Simulation summary

HSE gives RbTlCuNbOTe3 [P21/c] a calculated direct band gap of 2.01 eV and a calculated SOC-corrected band gap of 1.79 eV.
r²SCAN gives titanium diantimonide [I4/mcm] a stiffness coefficient c11 of 203 GPa, a stiffness coefficient c12 of 39.4 GPa, a stiffness coefficient c13 of 57.6 GPa, a stiffness coefficient c33 of 141 GPa, a stiffness coefficient c44 of 44.3 GPa and a stiffness coefficient c66 of 65.6 GPa.
r²SCAN gives Ba2NiRuO6 [P63/mmc] a largest atomic magnetic moment of 1.37 Bohr magnetons, a saturation magnetization of 0.00 T, a Fermi-level spin polarization magnitude of 0.00 % and a min(E_non-FM) − E_FM of -13 meV per magnetic atom.
r²SCAN gives UAu2 [Cmmm] (+2% biaxial strain in the (001) plane) a net spin moment of 0.0 μ_B/atom.
r²SCAN gives Y2PdCuGa4 [Amm2] a Cu quadrupolar coupling magnitude of 7.85 MHz and a highest nuclear quadrupole resonance frequency of copper of 3.93 MHz.
r²SCAN gives Pd5Bi3 [Cmcm] a calculated bandgap energy of 0.0 eV.
rVV10 predicts that a 2D form of MnNiS4 [C2/m] (1 layer) has an energy of cleavage of 0.5 J/m^2.
r²SCAN predicts that BaMo6Se6 [P-6] has a formation enthalpy of -0.8 eV per atom.
r²SCAN predicts that Y11Ru4In9 [Cmmm] has a g(E_F) of 0.47 per eV per atom.
r²SCAN predicts that GeAs2O7 [P-1] (at 600 K) has an upper cut-off frequency enclosing 50% of the integrated spectral thermal conductivity κ(ω) for 100 nm grains of 78 cm⁻¹ and an upper cut-off frequency enclosing 90% of the integrated spectral thermal conductivity κ(ω) for 100 nm grains of 256 cm⁻¹.
r2SCAN+rVV10 gives Al (111) [Fm-3m]/Ta2GaC (0001) [P63/mmc] an interface separation energy of 3.97 J/m^2, a minimum interfacial distance of 2.65 Å and a junction contact potential of -1.00 eV.
r²SCAN gives Nb3MnFe8 [R3m] a worst-axis ρ_0λ of 19.8 ×10⁻¹⁶ Ω m² and a transport spin polarization of -13 %.
r²SCAN predicts that PdPtSb [P4/nmm] has a λ_dip (reflectance) of 410 nm and a reflectivity at the bottom of the spectral dip of 41 %.
r²SCAN predicts that BiPdTeO6 [P-31c] (remark: In frozen waves, with the same functional and other k-points, the mode nearest to the one at 182 cm⁻¹ lies at 170, so that frequency is doubtful; In frozen waves, with the same functional and other k-points, the mode nearest to the one at 382 cm⁻¹ lies at 358, so that frequency is doubtful) has a percentage change in lattice constant a for a volume change of 1% of 0.19 and a Δc/c_0 in percent at a ΔV/V_0 of 1% of 0.61.
r²SCAN gives Li2TlGaTe4 [I-4] an a of 6.440 Å, a unit cell dimension c of 12.44 Å, a density of 5.138 g/cc, a nearest-neighbor distance averaged over all atoms of 2.695 Å, a shortest Te–neighbor distance in the first coordination shell of 2.630 Å and a distance from Te to its farthest first-shell neighbor of 2.877 Å.
GGA-PBEsol predicts that Ti5Te (001) [C2/m] has a WF of 3.8 eV.
HSE gives N on O's site in Mg3HgO4 [Cmmm] (site 4h at 0.22 0 0.5) a (+1/0) level relative to the valence band maximum of 0.60 eV, a donor ionization energy (+1/0) of 1.54 eV, an acceptor ionization energy (0/-1) of 1.00 eV and a (0/-1) level's depth below the conduction band minimum of 1.14 eV.
r²SCAN gives Ba3MgGe2O8 [P-3] a shear modulus of 51.5 GPa, a Young modulus of 130 GPa, a Poisson's ratio (μ) of 0.26, a density of 5.62 g/cc, a bulk modulus −V(∂P/∂V) of 91.3 GPa and a universal anisotropic index of 0.42.
r²SCAN predicts that UBi2O6 [P-3m1] (+2% biaxial strain in the (0001) plane) (remark: doubtful: two programs disagree under PBEsol) has a hole effective mass (harmonic mean over directions) of 1.636 m_e.
r²SCAN predicts that BaIrZn3 [Imma] has an unscreened Drude plasma energy of 3.41 eV, a minimum unscreened ħω_p over polarizations of 2.95 eV, a lowest plasmon energy of 11.76 eV, a fraction of incident sunlight absorbed by an opaque specimen of 57 %, a visible light transmission (VLT) through a 10 nm film of 39 % and a bandwidth of hyperbolic dispersion of 0.00 eV.
LDA gives BaLaNSe [Pca21] (remark: doubtful: it includes the strain energy of another functional's geometry) a formation enthalpy of -1.7 eV per atom.
r2SCAN+SOC predicts that conduction-band electrons in C6H6BrCdNO3 [P-1] (remark: The electrons are so heavy that they may hop rather than move in bands, which the calculation assumes) has a Seebeck coefficient α for a doping density of 1e+18/cm³ at 300 K of -674 μV K⁻¹, a Seebeck coefficient α for a doping density of 1e+19/cm³ at 300 K of -476 μV K⁻¹, a Seebeck coefficient α for a doping density of 1e+20/cm³ at 300 K of -277 μV K⁻¹ and a Seebeck coefficient α for a doping density of 1e+21/cm³ at 300 K of -84 μV K⁻¹.
r2SCAN+rVV10 with HSE06 band edges gives vanadium incorporated on the magnesium sublattice in ordered Mg0.5Cd0.5Se [P3m1] (in the growth that favours it most) a defect formation energy at the valence band maximum (q = +3) of 0.46 eV, a defect formation energy at the valence band maximum (q = +2) of -0.06 eV, a defect formation energy at the valence band maximum (q = +1) of -0.25 eV, a defect formation energy at the valence band maximum (q = 0) of 1.21 eV and a defect formation energy at the valence band maximum (q = -1) of 4.49 eV.
HSE12 predicts that BeZnPbSiAs4 [I-4] has a calculated lowest direct bandgap of 1.244 eV.
r2SCAN+rVV10 predicts that C4H10AuO2PSe2 [Iba2] has a Pugh ratio (K/G) of 1.86, a speed of longitudinal sound waves of 2.56 km/s, a transverse wave speed c_T of 1.43 km/s, a Debye velocity of 1.60 km/s, a Debye temperature T_D of 209 K and a theoretical minimum κ_L of 0.59 W/m·K.
r2SCAN+rVV10 predicts that C24H46Cl2P2Pt [P-1] has an electron effective mass m* of 23.00 m_e.
r²SCAN gives monoclinic Ba2BiTaO6 (+2% biaxial strain in the (100) plane) a lowest zone-center optical phonon frequency (negative if imaginary) of -67.11 cm⁻¹, a mean clamped-ion dielectric constant of 5.159 and a direction-averaged n(0) of 2.271.
r2SCAN+rVV10 with HSE06 band edges predicts that Ni_Ge in GST124 [R3m] has a number of unpaired spins in charge state 0 of 2 and a number of unpaired spins in charge state -1 of 1.
HSE06+SOC predicts that BaCaMgSbP [Cmc21] has a S_undoped(600 K) with DOS scattering of -760 μV K⁻¹ and a S_undoped(900 K) with DOS scattering of -530 μV K⁻¹.
r²SCAN predicts that SrCa2Pd [Cmcm] has a plasma energy ħω_p of 2.55 eV, a square root of the mean-square Fermi velocity of 4.09 ×10⁵ m/s, a ρλ of 33.0 ×10⁻¹⁶ Ω m², a lowest plasma frequency ω_p of 2.20 eV, a largest principal value of ω_p of 2.89 eV and a ρλ product along the best axis of 26.1 ×10⁻¹⁶ Ω m².
optB88-vdW gives Na3Ca2TaO6 (001) [Fddd] (4.9 Å film) a surface ionisation energy of 3.6 eV.
r2SCAN+rVV10 predicts that MgNb2O6 (100) [Pbcn]/MgTiO3 (01-12) [R-3] has an interface separation energy of 1.67 J/m^2, a minimum interfacial distance of 1.93 Å and an interfacial dipole of -1.28 eV.